Simulation summary

1. Zr6PtBi2 (space group P-62m, hexagonal): DFT (r2SCAN) G 59 GPa, Young's modulus (Y) 151 GPa
2. MgHfPt6 (space group P4/mmm, tetragonal): DFT (r2SCAN) G 98.4 GPa, Young's modulus (Y) 258 GPa, Poisson ratio 0.31, density 18.3 g/cc, bulk modulus 227 GPa, universal anisotropic index 0.29
3. SrLa2MgRh (space group P4/mmm): DFT (r2SCAN) G 19.8 GPa, Young's modulus (Y) 51.1 GPa, Poisson ratio 0.29, density 4.82 g/cc, bulk modulus 39.4 GPa, universal anisotropic index 0.49
4. BOS (space group P1): r2SCAN+rVV10 G 17.9 GPa, Young's modulus (Y) 46.1 GPa, Poisson ratio 0.28, density 2.22 g/cc, bulk modulus 15.3 GPa, universal anisotropic index 47
5. MgPdAgSn (space group F-43m, cubic): DFT (r2SCAN) G 26.9 GPa, Young's modulus (Y) 74.0 GPa, Poisson ratio 0.38, density 8.32 g/cc, bulk modulus 99.4 GPa, universal anisotropic index 6.0
6. CaIn2P2 (space group P63/mmc, hexagonal): r2SCAN+rVV10 G 40 GPa, Young's modulus (Y) 99 GPa
7. ordered HgTe0.8Se0.2 (space group I-4, tetragonal): r2SCAN+rVV10 G 13 GPa, Young's modulus (Y) 36 GPa
8. LaCr4C4 (space group I4/m, tetragonal): DFT (r2SCAN) G 93 GPa, Young's modulus (Y) 238 GPa
9. Rh4IrPt3 (space group C2/m, monoclinic): DFT (r2SCAN) G 140 GPa, Young's modulus (Y) 362 GPa, Poisson ratio 0.29, density 17.2 g/cc, bulk modulus 291 GPa, universal anisotropic index 0.20
10. RuBrF3 (space group Cmmm, orthorhombic): r2SCAN+rVV10 G 14.6 GPa, Young's modulus (Y) 36.0 GPa, Poisson ratio 0.23, density 4.78 g/cc, bulk modulus 16.3 GPa, universal anisotropic index 2.7
11. TaMo3PdHg (space group P2/m, monoclinic): DFT (r2SCAN) G 39 GPa, Young's modulus (Y) 110 GPa
12. Ti2Mn2IrPtAl2 (space group P-4m2, tetragonal): DFT (r2SCAN) G 94.2 GPa, Young's modulus (Y) 240 GPa, Poisson ratio 0.28, density 9.55 g/cc, bulk modulus 178 GPa, universal anisotropic index 0.85
13. ScTiP (space group P4/nmm): DFT (r2SCAN) G 79.9 GPa, Young's modulus (Y) 198 GPa, Poisson ratio 0.24, density 4.12 g/cc, bulk modulus 126 GPa, universal anisotropic index 0.37
14. MnPt2Al4 (space group R-3m, rhombohedral): DFT (r2SCAN) G 73.2 GPa, Young's modulus (Y) 189 GPa, Poisson ratio 0.29, density 8.53 g/cc, bulk modulus 150 GPa, universal anisotropic index 0.59
15. Ti2MoFe6 (space group P-62m, hexagonal): DFT (r2SCAN) G 92 GPa, Young's modulus (Y) 232 GPa
16. AgZnAl4 (space group C2/m, monoclinic): DFT (r2SCAN) G 39.1 GPa, Young's modulus (Y) 103 GPa, Poisson ratio 0.32, density 4.89 g/cc, bulk modulus 95.2 GPa, universal anisotropic index 0.86
17. Nb2MoO6 (space group C2/m, monoclinic): r2SCAN+U G 97.5 GPa, Young's modulus (Y) 254 GPa, Poisson ratio 0.30, density 6.39 g/cc, bulk modulus 206 GPa, universal anisotropic index 1.5
18. La2Pt5Ga4 (space group Fmmm): DFT (r2SCAN) G 53.4 GPa, Young's modulus (Y) 141 GPa, Poisson ratio 0.32, density 11.9 g/cc, bulk modulus 129 GPa, universal anisotropic index 0.22
19. La2Si2O7 (space group P1): DFT (r2SCAN) G 55.0 GPa, Young's modulus (Y) 144 GPa, Poisson ratio 0.31, density 5.03 g/cc, bulk modulus 126 GPa, universal anisotropic index 0.43; vs lab value: La2Si2O7 (type G (pseudo-orthorhombic, P21/n), P21/c): density 4.61 g/cm³ (powder, 293 K, pycnometer)
20. CaTiWO6 (space group P-31c, trigonal): DFT (r2SCAN) G 54.3 GPa, Young's modulus (Y) 141 GPa, Poisson ratio 0.30, density 5.38 g/cc, bulk modulus 103 GPa, universal anisotropic index 1.2
21. BaMnMo2O8 (space group R-3, rhombohedral): r2SCAN+U G 23.7 GPa, Young's modulus (Y) 61.0 GPa, Poisson ratio 0.29, density 4.79 g/cc, bulk modulus 46.5 GPa, universal anisotropic index 1.8
22. Sr4Nb2O9 (space group P63/m, hexagonal): DFT (r2SCAN) G 43.3 GPa, Young's modulus (Y) 113 GPa, Poisson ratio 0.30, density 4.80 g/cc, bulk modulus 90.0 GPa, universal anisotropic index 0.19
23. Mn6GaGe (space group P-6m2): DFT (r2SCAN) G 64 GPa
24. YSc2MgO (space group P4/mmm, tetragonal): DFT (r2SCAN) G 57.5 GPa, Young's modulus (Y) 140 GPa, Poisson ratio 0.22, density 3.73 g/cc, bulk modulus 83.0 GPa, universal anisotropic index 0.45
25. C20H24F6N6O2Si (space group P-1, triclinic): r2SCAN+rVV10 G 6.5 GPa, Young's modulus (Y) 17.3 GPa, Poisson ratio 0.34, density 1.69 g/cc, bulk modulus 17.8 GPa, universal anisotropic index 3.4
26. In3O3(PO4) (space group R3m): DFT (r2SCAN) G 26.4 GPa, Young's modulus (Y) 73.8 GPa, Poisson ratio 0.40, density 5.29 g/cc, bulk modulus 110 GPa, universal anisotropic index 1.7
27. LiNi3Ga (space group Pnma, orthorhombic): DFT (r2SCAN) G 50 GPa, Young's modulus (Y) 135 GPa
28. Zr3Ru4Bi (space group P4/mmm, tetragonal): r2SCAN+rVV10 G 78 GPa, Young's modulus (Y) 204 GPa
29. Ni3Cu2 (space group R-3m, rhombohedral): DFT (r2SCAN) G 84.1 GPa, Young's modulus (Y) 221 GPa, Poisson ratio 0.31, density 9.28 g/cc, bulk modulus 194 GPa, universal anisotropic index 1.3
30. LaTa2Ge2 (space group I4/mmm, tetragonal): DFT (r2SCAN) G 61.0 GPa, Young's modulus (Y) 158 GPa, Poisson ratio 0.29, density 10.4 g/cc, bulk modulus 126 GPa, universal anisotropic index 3.8
31. rock-salt CaO (space group Fm-3m, cubic): r2SCAN+rVV10 G 84 GPa, Young's modulus (Y) 204 GPa; vs lab value: shear modulus 81.12 GPa (rock salt, 298 K, Hill average of single-crystal constants, pulse ultrasonics), Young's modulus 181 GPa (polycrystal, 273 K)
32. Li5RhZn2 (space group R-3m, rhombohedral): DFT (r2SCAN) G 13 GPa, Young's modulus (Y) 36 GPa